Computed values

formula; functional; remark; result; measured
TaRh3/ZnO(0001) Schottky junction; r2SCAN with HSE06 band edges; this method failed its lab check; "electron barrier -0.41 eV; hole barrier 2.91 eV"; -
rhombohedral BaNiF6(11-20) contacted by orthorhombic NiSi(001); r2SCAN+rVV10 with HSE06 band edges; this method failed a lab check: a barrier's change between two metals on one substrate; "electron barrier 0.51 eV; hole barrier 3.47 eV"; -
ZrNi2Si2/H-terminated diamond(100) Schottky junction; r2SCAN with HSE06 band edges; this method failed its lab check; "electron barrier 4.92 eV; hole barrier 0.38 eV"; -
TaSi2 on CdS(000-1); r2SCAN with HSE06 band edges; "this method failed a lab check: a barrier's change between two contacts on one III–V crystal; this method failed a lab check: a barrier's change between two nitrides or other such compounds on Si or Ge"; "electron barrier 0.20 eV; hole barrier 1.97 eV"; -
ML α-In2Se3 (octahedral In down)/VSe2; r2SCAN+rVV10 with HSE06 band edges; this method failed a lab check: a barrier's change between two contacts, against spectra; "electron barrier 0.009 eV; hole barrier 1.528 eV"; -
ZrGe2/CdZnTe2(001) Schottky junction; r2SCAN with HSE06 band edges; "this method failed a lab check: a barrier's change between two contacts on one III–V crystal; this method failed a lab check: a barrier's change between two nitrides or other such compounds on Si or Ge"; "electron barrier 0.78 eV; hole barrier 0.70 eV"; -
orthorhombic BaTiO3(010) contacted by tetragonal Nb4O5(100); r2SCAN+rVV10 with HSE06 band edges; this method failed a lab check: a barrier's change between two metals on one substrate; "electron barrier 0.14 eV; hole barrier 3.37 eV"; -
tetragonal SrMoO4(001) contacted by cubic CoSi2(110); r2SCAN+rVV10 with HSE06 band edges; this method failed a lab check: a barrier's change between two metals on one substrate; "electron barrier 0.75 eV; hole barrier 4.43 eV"; -
Ti2N/Ga2AsSb(110) Schottky junction; r2SCAN with HSE06 band edges; this method failed its lab check; "electron barrier 0.02 eV; hole barrier 0.39 eV"; -
cubic MgSc2S4(110) contacted by trigonal Sb2Te(0001); r2SCAN+rVV10 with HSE06 band edges; this method failed a lab check: a barrier's change between two metals on one substrate; "electron barrier 0.19 eV; hole barrier 2.41 eV"; -
cubic C(100) contacted by orthorhombic TiSi(210), fit 2; r2SCAN+rVV10 with HSE06 band edges; this method failed a lab check: a barrier's change between two metals on one substrate; "electron barrier 4.31 eV; hole barrier 0.993 eV"; -
MoSi2/Si(111) Schottky junction; r2SCAN with HSE06 band edges; this method failed its lab check; "electron barrier 0.57 eV; hole barrier 0.55 eV"; MoSi2 on Si: Schottky barrier for electrons 0.55 eV (n-type), Schottky barrier for holes 0.55 eV (p-type)
trigonal La2O3(0001) contacted by orthorhombic Nb5B6(010); r2SCAN+rVV10 with HSE06 band edges; this method failed a lab check: a barrier's change between two metals on one substrate; "electron barrier 1.35 eV; hole barrier 3.92 eV"; -
trigonal SiO2(10-10) contacted by monoclinic Ni3Sn4(100); r2SCAN+rVV10 with HSE06 band edges; this method failed a lab check: a barrier's change between two metals on one substrate; "electron barrier 3.96 eV; hole barrier 3.90 eV"; -
hexagonal GaN(11-20) contacted by cubic LuMg(110); r2SCAN+rVV10 with HSE06 band edges; this method failed a lab check: a barrier's change between two metals on one substrate; "electron barrier 0.99 eV; hole barrier 2.21 eV"; -
Yb3Ge5/ZnO(000-1) Schottky junction; r2SCAN with HSE06 band edges; this method failed its lab check; "electron barrier -0.94 eV; hole barrier 3.44 eV"; -
Mo(110) on NaF(110) (rock salt structure); r2SCAN+rVV10 with HSE06 band edges; -; electron barrier 2.44 eV; -
Pd2B on 3C-SiC(001); r2SCAN with HSE06 band edges; this method failed its lab check; "electron barrier 0.52 eV; hole barrier 1.70 eV"; -
P6/mmm MgB2(0001) on R-3 In6WO12(0001); r2SCAN+rVV10 with HSE06 band edges; this method failed a lab check: a barrier's change between two metals on one substrate; "electron barrier 0.12 eV; hole barrier 3.60 eV"; -
Pm-3m VIr3(110) on Fd-3m La2Hf2O7(110); r2SCAN+rVV10 with HSE06 band edges; this method failed a lab check: a barrier's change between two metals on one substrate; "electron barrier 2.18 eV; hole barrier 3.72 eV"; -
P63/mmc Ru(10-10) on Im-3 IrAs3(100); r2SCAN+rVV10 with HSE06 band edges; this method failed a lab check: a barrier's change between two metals on one substrate; "electron barrier 1.03 eV; hole barrier -0.31 eV"; -
SiO2(001) [P4_12_12] contacted by cubic TaN(100); r2SCAN+rVV10 with HSE06 band edges; this method failed a lab check: a barrier's change between two metals on one substrate; "electron barrier 3.15 eV; hole barrier 4.40 eV"; -
trigonal SrMg2N2(0001) contacted by cubic YPd3(111); r2SCAN+rVV10 with HSE06 band edges; this method failed a lab check: a barrier's change between two metals on one substrate; "electron barrier 1.64 eV; hole barrier 1.30 eV"; -
WB/SiGe(110) Schottky junction; r2SCAN with HSE06 band edges; this method failed its lab check; "electron barrier 0.53 eV; hole barrier 0.51 eV"; -
rhombohedral CsGeI3(11-20) contacted by hexagonal C(0001); r2SCAN+rVV10 with HSE06 band edges; this method failed a lab check: a barrier's change between two metals on one substrate; "electron barrier 0.136 eV; hole barrier 0.932 eV"; -
PtGe/GaN(0001) Schottky junction; r2SCAN with HSE06 band edges; this method failed its lab check; "electron barrier 1.35 eV; hole barrier 1.80 eV"; -
Ti2Pd/AlSb(110) Schottky junction; r2SCAN with HSE06 band edges; this method failed its lab check; "electron barrier 0.81 eV; hole barrier 0.76 eV"; -
hexagonal Si3N4(10-10) contacted by cubic ThSe(100); r2SCAN+rVV10 with HSE06 band edges; this method failed a lab check: a barrier's change between two metals on one substrate; "electron barrier 3.10 eV; hole barrier 2.69 eV"; -
orthorhombic LaRhO3(110) contacted by hexagonal Ti(10-10); r2SCAN+rVV10 with HSE06 band edges; this method failed a lab check: a barrier's change between two metals on one substrate; "electron barrier 0.280 eV; hole barrier 1.87 eV"; -
Sc3Si5/Si(110) Schottky junction, with interfacial Sb; r2SCAN with HSE06 band edges; this method failed its lab check; "electron barrier 0.29 eV; hole barrier 0.83 eV"; -
Pb(111)/CaWO4(001) interface; r2SCAN+rVV10 with HSE06 band edges; -; electron barrier 1.09 eV; -
Ti3Au/CdTe(001) Schottky junction; r2SCAN with HSE06 band edges; this method failed its lab check; "electron barrier 0.37 eV; hole barrier 0.87 eV"; -